## ScS (P63/mmc)
DFT (PBEsol) results
total magnetic moment: 0.00 μB per formula unit

## Si3P2H6 (I213)
r2SCAN meta-GGA results
total magnetic moment: 0.00 μB per formula unit